First-principles data

Task: estimate the CAM-B3LYP result for CdHgZn<sub>5</sub>Te<sub>7</sub> (space group R3m, #160).
Answer: unit cell volume (hexagonal axes, 42 atoms) 1295 Å³ and volume per atom 30.83 Å³

Q: What does PBE+U give for AgCuCo<sub>2</sub>F<sub>6</sub> (space group P2<sub>1</sub>/m, #11)?
A: The unit cell volume (Z = 2) is 253.4 Å³.

Q: What does MACE-MPA-0 (machine-learned potential) give for KFe<sub>2</sub>As<sub>2</sub> (space group I4/mmm, #139)?
A: The unit cell volume is 192.9 Å³ and the number of formula units Z is 2.

Q: What does HSE06 give for AmCl<sub>3</sub> (space group P6<sub>3</sub>/m, #176)?
A: The unit cell volume is 201.8 Å³ and the number of atoms in the cell is 8.